With HSE06, we obtain for Ag2AsOF5 (space group Imm2) a computed band gap Eg of 3.26 eV.

With r2SCAN, we obtain for TaCeKRbO5 (space group P4/nmm) a crystal density of 5.63 g/cm³, an energy relative to competing phases of -34 meV per atom and an atomisation energy per atom of 6.00 eV per atom.

With PBE, we obtain for Ba2AuC2 (space group C2/m) a crystal density of 5.76 g/cm³, an energy relative to competing phases of 166 meV per atom, an atomisation energy per atom of 4.70 eV per atom and an electronic density of states at the Fermi level N(EF) of 0.73 per eV per atom.

With r2SCAN+U, we obtain for CoZnCsF6 (space group Imma) a computed band gap Eg of 1.56 eV.

Calculations on WLi3O3F3 (space group C2/m) with r2SCAN+rVV10 yield a computed min. direct gap of 2.26 eV.

With r2SCAN+U, we obtain for Ni2CdO4 (space group I4_1/amd) a net spin moment of 0.29 μB/atom.

With PBE, we obtain for β-uranium disilicide (space group P6/mmm) a net spin moment of 0.00 μB/atom.

With PET-OMat-S+D3(BJ) (machine-learned potential), we obtain for 2H-AgCoO2 (space group P63/mmc) an average lattice thermal conductivity at room temperature of 75.38 W m⁻¹ K⁻¹, a κL (⊥ c, 300 K) of 92.70 W m⁻¹ K⁻¹, a lattice contribution to the c-axis thermal conductivity at room temperature of 40.76 W m⁻¹ K⁻¹ and a direction-averaged lattice contribution to the thermal conductivity at room temperature with every element isotopically pure of 76.93 W m⁻¹ K⁻¹.